Calculated properties

With PBE+U, we obtain for Mn₉CdZn₂O₁₆ (C2, No. 5) a volume of the unit cell of 658.6 Å³ and a number of formula units Z of 2. Calculations on Ti₄Si₃Ge (P2/m, No. 10) with PET-OMat-S (machine-learned potential) yield a volume of the unit cell of 120.9 Å³ and a number of formula units Z of 1. Calculations on LaRu₂AlInB (P4mm, No. 99) with r2SCAN meta-GGA yield a volume of the unit cell (Z = 1) of 106.4 Å³. Calculations on Kr (Fm-3m) with DFT-LDA yield a volume of the unit cell (4 atoms) of 151.2 Å³. With r2SCAN meta-GGA, we obtain for In₂WO₆ (P4₂/mnm, No. 136) a volume of the unit cell (Z = 2) of 221.9 Å³ and a volume per atom of 12.33 Å³. With SG4, we obtain for full-Heusler LiRhGa₂ a volume of the unit cell of 214.7 Å³, a number of formula units Z of 4 and a volume per atom of 13.42 Å³. With DFT-LDA, we obtain for Ba2Mg2Al5Ga (C222) a volume of the unit cell (20 atoms) of 471.7 Å³ and a volume per atom of 23.58 Å³. Calculations on NiAuSn4 (P4/mmm) with r2SCAN meta-GGA yield a volume of the unit cell of 136.1 Å³, a number of atoms in the cell of 6 and a volume per atom of 22.68 Å³. Calculations on PbCdSeTe (R3m) with DFT-LDA yield a volume of the unit cell (hexagonal axes) of 321.2 Å³ and a number of atoms in the cell of 12. With DFT (PBEsol), we obtain for Rb₂NaAs (P6₃/mmc, No. 194) a volume of the unit cell of 280.6 Å³ and a number of atoms in the cell of 8. With r2SCAN meta-GGA, we obtain for RhAg₂ (I4/mmm, No. 139) a volume of the unit cell of 96.28 Å³ and a number of formula units Z of 2. With DFT (PBEsol), we obtain for lead zinc tungstate (Pb₂ZnWO₆) (Fm-3m, No. 225) a volume of the unit cell of 508.0 Å³ and a number of formula units Z of 4. With SevenNet-l3i5 (machine-learned potential), we obtain for CoCu₂Al (Pmmm, No. 47) a volume of the unit cell (4 atoms) of 47.63 Å³. With PET-OMAD-S (machine-learned potential), we obtain for AlGaP₂ (P3m1, No. 156) a volume of the unit cell (4 atoms) of 81.21 Å³. Calculations on TaNb₂Mo₅ (I4/mmm, No. 139) with DFT-LDA yield a volume of the unit cell (16 atoms) of 250.9 Å³. Calculations on Ta₂CN (P3m1, No. 156) with AM05 yield a volume of the unit cell of 52.99 Å³ and a number of atoms in the cell of 4. Calculations on BaPbTi₂S₆ (P4/mmm, No. 123) with PET-OMat-S (machine-learned potential) yield a volume of the unit cell (10 atoms) of 222.1 Å³. With r2SCAN meta-GGA, we obtain for Cu3BSe4 (I-42m) a volume of the unit cell of 296.6 Å³, a number of formula units Z of 2 and a volume per atom of 18.54 Å³. Calculations on Hf4TiSnS12 (P-1) with vdW-DF-cx yield a volume of the unit cell of 381.0 Å³ and a number of atoms in the cell of 18. Calculations on LaYbSe₂S (Cmc2₁, No. 36) with r2SCAN meta-GGA yield a volume of the unit cell of 517.2 Å³, a number of formula units Z of 4 and a volume per atom of 25.86 Å³. Calculations on In₃PAsSb (Cm, No. 8) with r2SCAN meta-GGA yield a volume of the unit cell of 713.1 Å³ and a number of formula units Z of 4. Calculations on cotunnite hafnium(IV) oxide (Pnma, No. 62) with r2SCAN meta-GGA yield a volume of the unit cell (12 atoms) of 117.2 Å³. With PET-OMat-S (machine-learned potential), we obtain for orthorhombic dicobalt phosphide a volume of the unit cell (Z = 4) of 128.5 Å³. With optB86b-vdW, we obtain for YZrN₂ (R-3m, No. 166) a volume of the unit cell (hexagonal axes) of 156.5 Å³ and a number of atoms in the cell of 12. With r2SCAN+rVV10, we obtain for K₃BaSbTe (P-6m2, No. 187) a volume of the unit cell of 225.2 Å³, a number of formula units Z of 1 and a volume per atom of 37.54 Å³. With PET-OMat-S (machine-learned potential), we obtain for Zr₅TiPd₁₀ (I4mm, No. 107) a volume of the unit cell of 560.2 Å³ and a number of formula units Z of 2. With r2SCAN meta-GGA, we obtain for TmMnGe (P-62m, No. 189) a volume of the unit cell of 171.7 Å³ and a number of formula units Z of 3. Calculations on Li₂AgF₃ (P-3m1, No. 164) with PET-MAD-S 1.6 (machine-learned potential) yield a volume of the unit cell of 59.88 Å³, a number of formula units Z of 1 and a volume per atom of 9.980 Å³. With DFT (PBE), we obtain for KCr₂F₅ (P4/mmm, No. 123) a volume of the unit cell (8 atoms) of 110.9 Å³. With DFT-LDA, we obtain for Cu₇Ag (Fm-3m, No. 225) a volume of the unit cell of 372.1 Å³ and a number of atoms in the cell of 32. Calculations on In₄GaAlP₆ (Cm, No. 8) with PET-OMAD-S (machine-learned potential) yield a volume of the unit cell of 566.2 Å³ and a number of formula units Z of 2. Calculations on Sr2Cd3O5 (Immm) with HISS yield a volume of the unit cell of 301.8 Å³, a number of formula units Z of 2 and a volume per atom of 15.09 Å³.